{"formula": "cubic calcium fluoride", "xc": "GGA-PBE", "shear modulus [GPa]": 38, "Young's modulus [GPa]": 98, "experimental value": "shear modulus 41.8 GPa (fluorite, isotropic polycrystal average), Young's modulus 110 GPa (295.5 K, Hill average of single-crystal constants)"}